First-principles data

crystal; space group; functional; result
SnGeSb4Te8; R-3m; rVV10; "unit cell volume (hexagonal axes) 1399 Å³; number of atoms in the cell 42; volume per atom 33.30 Å³"
Li4Au2SnPb; No. 160; PBE; unit cell volume (hexagonal axes, Z = 3) 436.6 Å³
YZnSb; No. 194; PET-OMAD-S (machine-learned potential); "unit-cell volume 268.6 Å³; number of formula units Z 4"
Rb2CdGeSe4; No. 121; PET-OMat-S (machine-learned potential); "cell volume 502.6 Å³; number of formula units Z 2"
YCo6Ni6B6; No. 166; PBE; "volume of the unit cell (hexagonal axes) 565.4 Å³; number of formula units Z 3"
C4H2N2O4; No. 14; r2SCAN+D3(BJ); "unit-cell volume 229.9 Å³; number of atoms in the cell 24"
CuAu-ordered Ga0.5In0.5P; No. 115; MACE-MPA-0 (machine-learned potential); "volume of the unit cell 95.10 Å³; number of atoms in the cell 4"
Na6Li2Co5MnW6O28; No. 8; HSE06; cell volume (Z = 2) 1304 Å³
TaAg; No. 65; PBE; "conventional cell volume 71.31 Å³; number of atoms in the cell 4"
ScRu3Al2; No. 65; r2SCAN; "cell volume (12 atoms) 171.7 Å³; volume per atom 14.31 Å³"
Ca3Hf2ZrN6; No. 12; PBEsol; "unit cell volume 308.0 Å³; number of formula units Z 2"
BaZnCl4; No. 60; r2SCAN; "unit cell volume 688.7 Å³; number of atoms in the cell 24"
MgYCoCu3; R3m; r2SCAN; "volume of the conventional unit cell (hexagonal axes) 267.4 Å³; number of atoms in the cell 18"
Li4Br3Cl; No. 221; PBEsol; "volume of the unit cell 151.6 Å³; number of formula units Z 1"
In2GaAlSb4; No. 8; SevenNet-l3i5+D3(BJ) (machine-learned potential); "cell volume V 507.2 Å³; number of atoms in the cell 16"
Cs2Rb7Br9; No. 38; r2SCAN; "unit cell volume 1717 Å³; number of formula units Z 2"
Sc3Au2Cu; No. 123; LDA; cell volume V (Z = 1) 105.6 Å³
Au8Zn2In; No. 12; PBEsol; "volume of the conventional unit cell (22 atoms) 369.4 Å³; volume per atom 16.79 Å³"
MoPdGe; P4/nmm; PET-OMAD-S (machine-learned potential); conventional cell volume (6 atoms) 92.67 Å³
Sc2Te3; Immm; HSE06; unit cell volume (Z = 2) 305.5 Å³
CaYBiTe2; No. 129; r2SCAN+rVV10; volume of the unit cell (10 atoms) 304.3 Å³
MoPt2Si3; Pmc21; r2SCAN; "volume of the conventional unit cell (12 atoms) 176.5 Å³; volume per atom 14.71 Å³"
Mn3VON3; No. 160; r2SCAN; "unit cell volume (hexagonal axes) 284.2 Å³; number of atoms in the cell 24"
Li2In2SiSe6; Cc; HSEsol; "unit cell volume 1095 Å³; number of formula units Z 4"